DFT results

Q: What does DFT (r2SCAN) give for La2NiSi (Amm2, no. 38)?
A: The spectral reflectance R(λ) at 450 nm is 48 %, the spectral reflectance R(λ) at 550 nm is 55 %, the spectral reflectance R(λ) at 633 nm is 56 % and the spectral reflectance R(λ) at 650 nm is 56 %.

Q: What does DFT (r2SCAN) give for NiCu (P4/nmm)?
A: The spectral reflectance R(λ) at 450 nm is 60 %, the spectral reflectance R(λ) at 550 nm is 66 %, the spectral reflectance R(λ) at 633 nm is 70 % and the spectral reflectance R(λ) at 650 nm is 70 %.

Q: What does DFT (r2SCAN) give for Zr4ZnC2S (P-6m2, no. 187)?
A: The spectral reflectance R(λ) at 450 nm is 42 %, the spectral reflectance R(λ) at 550 nm is 38 %, the spectral reflectance R(λ) at 633 nm is 44 % and the spectral reflectance R(λ) at 650 nm is 45 %.

Task: estimate the DFT (r2SCAN) result for MgPdAgZn (F-43m, no. 216).
Answer: spectral reflectance R(λ) at 450 nm 37 %, spectral reflectance R(λ) at 550 nm 90 %, spectral reflectance R(λ) at 633 nm 95 % and spectral reflectance R(λ) at 650 nm 95 %